First-principles data

| Crystal | Symmetry | Theory | Result |
|---|---|---|---|
| Zr5ZnGe3 | P63/mcm | r2SCAN | magnitude of the Ge quadrupole coupling constant 21.4 MHz; highest-frequency Ge NQR line 3.28 MHz |
| Ti2AlN | R-3m, #166 | r2SCAN | magnitude of the Al quadrupole coupling constant 16.4 MHz; highest-frequency Al NQR line 4.91 MHz; electric field gradient V_zz at N 0.30 ×10²¹ V/m²; electric field gradient asymmetry η at the nitrogen nucleus 0.00; magnitude of the N quadrupole coupling constant 0.147 MHz; highest-frequency N NQR line 0.110 MHz |
| Ba3Cr2S6 | R-3c, #167 | r2SCAN | magnitude of the S quadrupole coupling constant 9.37 MHz; highest-frequency S NQR line 4.77 MHz |
| Sr2Ag4AlSn3 | P-4m2, #115 | r2SCAN | magnitude of the Al quadrupole coupling constant 5.78 MHz; highest-frequency Al NQR line 1.73 MHz |
| HfNb2 | I4/mmm, #139 | r2SCAN | magnitude of the Nb quadrupole coupling constant 30.9 MHz; highest-frequency Nb NQR line 5.15 MHz |
| BaMg4In | Cmcm, #63 | r2SCAN | magnitude of the In quadrupole coupling constant 64.7 MHz; highest-frequency In NQR line 10.7 MHz |
| Zr2Nb2Rh | I4/mmm | r2SCAN | magnitude of the Nb quadrupole coupling constant 53.5 MHz; highest-frequency Nb NQR line 8.92 MHz; electric field gradient V_zz at Rh -5.56 ×10²¹ V/m²; electric field gradient asymmetry η at the rhodium nucleus 0.00 |
| La2Pd4Ga3Al | P-4m2, #115 | r2SCAN | magnitude of the Al quadrupole coupling constant 2.54 MHz; highest-frequency Al NQR line 0.763 MHz |
| Ra2Sr2Sb2O | I4/mmm, #139 | r2SCAN+rVV10 | magnitude of the O quadrupole coupling constant 1.24 MHz; highest-frequency O NQR line 0.373 MHz |
| Tl2Pt3SnS6 | P-3m1, #164 | r2SCAN | magnitude of the S quadrupole coupling constant 12.6 MHz; highest-frequency S NQR line 6.50 MHz |
| Ba2RuO5 | P4/mmm, #123 | r2SCAN | magnitude of the Ru quadrupole coupling constant 12.9 MHz; highest-frequency Ru NQR line 3.87 MHz |
| Mo2Al | P-3m1 | r2SCAN | magnitude of the Al quadrupole coupling constant 4.87 MHz; highest-frequency Al NQR line 1.46 MHz |
| CuMnRhO6 | C2/c | r2SCAN+U | magnitude of the Mn quadrupole coupling constant 17.1 MHz; highest-frequency Mn NQR line 5.12 MHz; electric field gradient V_zz at Rh 2.87 ×10²¹ V/m²; electric field gradient asymmetry η at the rhodium nucleus 0.62 |
| Ca3Al3TaSi2O14 | P321, #150 | r2SCAN | magnitude of the Al quadrupole coupling constant 6.77 MHz; highest-frequency Al NQR line 2.03 MHz; electric field gradient V_zz at Ta -13.2 ×10²¹ V/m²; electric field gradient asymmetry η at the tantalum nucleus 0.00; magnitude of the Ta quadrupole coupling constant 1012 MHz; highest-frequency Ta NQR line 217 MHz |
| Ba2CuGa | P21/m, #11 | r2SCAN | magnitude of the Ga quadrupole coupling constant 22.1 MHz; highest-frequency Ga NQR line 11.3 MHz |
| CaIrGa3Al | Pmma, #51 | r2SCAN | magnitude of the Al quadrupole coupling constant 25.5 MHz; highest-frequency Al NQR line 7.63 MHz |
| BaAg5In | I-4m2, #119 | r2SCAN | magnitude of the In quadrupole coupling constant 15.9 MHz; highest-frequency In NQR line 2.65 MHz |
| NaCeO2 | I41/amd, #141 | r2SCAN+U | magnitude of the O quadrupole coupling constant 1.12 MHz; highest-frequency O NQR line 0.309 MHz |
| Rb2Co3S4 | Ibam, #72 | r2SCAN | magnitude of the S quadrupole coupling constant 5.33 MHz; highest-frequency S NQR line 2.70 MHz |
| BaCoGe | C2/m | r2SCAN | magnitude of the Co quadrupole coupling constant 71.3 MHz; highest-frequency Co NQR line 13.9 MHz; electric field gradient V_zz at Ge -10.8 ×10²¹ V/m²; electric field gradient asymmetry η at the germanium nucleus 0.92; magnitude of the Ge quadrupole coupling constant 51.4 MHz; highest-frequency Ge NQR line 7.95 MHz |
| Be2CoCl6 | C2/c, #15 | r2SCAN+U | magnitude of the Co quadrupole coupling constant 10.2 MHz; highest-frequency Co NQR line 2.13 MHz |
| Zn2MnSbO6 | P21/m, #11 | r2SCAN+U | magnitude of the Sb quadrupole coupling constant 228 MHz; highest-frequency Sb NQR line 62.5 MHz |
| Cu2Au7Ga2 | C2/m | r2SCAN | magnitude of the Ga quadrupole coupling constant 15.4 MHz; highest-frequency Ga NQR line 8.76 MHz |
| Ti3Ta3Sb2 | R32, #155 | r2SCAN | magnitude of the Ta quadrupole coupling constant 445 MHz; highest-frequency Ta NQR line 94.4 MHz; electric field gradient V_zz at Sb 0.73 ×10²¹ V/m²; electric field gradient asymmetry η at the antimony nucleus 0.00; magnitude of the Sb quadrupole coupling constant 9.61 MHz; highest-frequency Sb NQR line 2.88 MHz |